Task: estimate the r2SCAN with HSE06 band edges result for a Bi-on-Ag antisite in AgBiS2 (space group #166) (defect formation energy minimized over growth conditions) (remark: further charges may be stable).
Answer: defect formation enthalpy with the Fermi energy at midgap 0.37 eV

Task: estimate the r2SCAN with HSE06 band edges result for Al replacing Mg in spinel MgS4Y2 (defect formation energy minimized over growth conditions) (remark: further charges may be stable).
Answer: defect formation enthalpy with the Fermi energy at midgap -0.61 eV

Q: What does r2SCAN with HSE06 band edges give for Mg replacing Y in O6Sc3Y (space group #206) (defect formation energy minimized over growth conditions)?
A: The defect formation enthalpy with the Fermi energy at midgap is -0.18 eV.

Q: What does r2SCAN with HSE06 band edges give for F on O's site in corundum-type Mg4Ta2O9 (space group P-3c1) (site 6f at 0.29 0 0.25, in the growth that favours it most)?
A: The defect formation enthalpy with the Fermi energy at midgap is -0.59 eV.

Task: estimate the r2SCAN with HSE06 band edges result for a H interstitial defect in BBrO3Pb2 (space group #150) (defect formation energy minimized over growth conditions).
Answer: defect formation enthalpy with the Fermi energy at midgap 1.19 eV

Q: What does r2SCAN with HSE06 band edges give for Mn on Mo's site in Al2Mo3O12 (space group Pbcn) (site 8d at 0.15 0.1 0.38, in the growth that favours it most)?
A: The defect formation enthalpy with the Fermi energy at midgap is 2.80 eV.

Q: What does r2SCAN+rVV10 with HSE06 band edges give for a Ba monovacancy in BaS3 (space group #113) (defect formation energy minimized over growth conditions) (remark: further charges may be stable)?
A: The defect formation enthalpy with the Fermi energy at midgap is 0.71 eV.

Task: estimate the r2SCAN with HSE06 band edges result for interstitial N in β-Si3N4 (space group P63/m) (in the growth that favours it most).
Answer: defect formation enthalpy with the Fermi energy at midgap 5.55 eV

Q: What does r2SCAN+rVV10 with HSE06 band edges give for a H interstitial defect in Ba2BiMgSb (space group #36) (defect formation energy minimized over growth conditions)?
A: The defect formation enthalpy with the Fermi energy at midgap is 1.14 eV.

Q: What does r2SCAN with HSE06 band edges give for F on O's site in Ag2CuAsO4 (space group P1) (site 1a at 0.09 0.26 0.26, in the growth that favours it most)?
A: The defect formation enthalpy with the Fermi energy at midgap is 0.74 eV.

Q: What does r2SCAN with HSE06 band edges give for Si replacing S in cubic SZn (defect formation energy minimized over growth conditions)?
A: The defect formation enthalpy with the Fermi energy at midgap is 2.95 eV.

Task: estimate the r2SCAN+rVV10 with HSE06 band edges result for Co replacing Cd in BeCdTe2 (space group #122) (defect formation energy minimized over growth conditions).
Answer: defect formation enthalpy with the Fermi energy at midgap 0.46 eV